Computed values

formula  space group  system  method  remark  result
FrMgInF6  Imma  -  r2SCAN  -  NN Mg–F separation 1.93 Å; NN In–F separation 2.06 Å; NN Fr–F separation 3.17 Å
Hf2RhIr  Cmcm  -  r2SCAN  -  L* (CIELAB colour) 75; a* coordinate in CIELAB color space 1; CIE 1976 b* coordinate 5; chroma in the CIE L*a*b* colour space 5
MgZnSe$_{2}$  R3m, #160  at 3 GPa  PBEsol+D3(BJ)  -  calculated bandgap energy 1.7 eV
K2Ni2Mo3O12  P21/c  -  HSE06  -  calculated bandgap energy 4.3 eV
BaSrCeZrO6  P-1  (11-2) surface  r2SCAN  -  surface formation energy 1.1 J/m²
HoScRu2B4  Pmn21  -  r2SCAN  -  volume per atom 12 A^3/atom
Hf2FeNiBi2  I-42d  at 300 K  r2SCAN  -  percentage ratio of third-order to harmonic forces under classical thermal sampling 12; 4ph percentage of the scattering rate of heat-carrying modes 4; percentage of κ$_{lat}$ carried by phonon coherences 2
Mg$_{2}$B$_{2}$O$_{5}$  P-1, #2  F substitutional on O (FO), site 2i at 0.27 0.72 0.51  HSE06  -  trap level E$_{t}$ − E$_{v}$ (+1/−1) 4.85 eV; trap depth E$_{c}$ − E$_{t}$ (+1/−1) 2.32 eV
Heusler VRu$_{2}$Ga  -  (1 1 0) face, 8.4 Å film  r2SCAN  -  surface formation energy 2.6 J/m²
cristobalite-type BAsO$_{4}$  -  Si substitutional on As (SiAs), in the growth that favours it most  r2SCAN with HSE06 band edges  further charges may be stable  E$_{form}$ (E$_{F}$ at midgap) 0.77 eV
Ca4Ta2O9  P21/c  -  r2SCAN  -  one-dimensional r.m.s. amplitude of vibration of calcium atoms at 298 K 0.083 Å; one-dimensional r.m.s. amplitude of vibration of tantalum atoms at 298 K 0.058 Å; one-dimensional r.m.s. amplitude of vibration of oxygen atoms at 298 K 0.086 Å
SrRh$_{2}$O$_{6}$  P-31m, #162  -  r2SCAN  -  electron effective mass in the ab plane 3.1 m_0; conduction-band effective mass along c 2.8 m_0
Ba$_{3}$TiMo$_{2}$O$_{9}$  C2, #5  -  r2SCAN+U  -  elastic modulus c$_{11}$ 309 GPa; elastic modulus c$_{12}$ 101 GPa; elastic modulus c$_{13}$ 107 GPa; elastic modulus c$_{22}$ 293 GPa; elastic modulus c$_{23}$ 104 GPa; elastic modulus c$_{33}$ 301 GPa
CrB2  P63/mmc  (10-10) surface, ending in B (out of Cr2B3) over half a plane of B, Cr2B2 (out of Cr2B3) and Cr2B3  r2SCAN  -  local moment on the chromium atoms nearest the surface 0.79 μB
Co$_{3}$Pd  P4/mmm, #123  -  PBEsol+DMFT  -  maximum PM-phase persistent d-shell moment 1.427 μB; largest equal-time local magnetic moment of any d shell 1.819 μB
C$_{8}$H$_{4}$F$_{3}$N  P2$_{1}$/c, #14  -  r2SCAN+rVV10  -  volume per atom 11 A^3/atom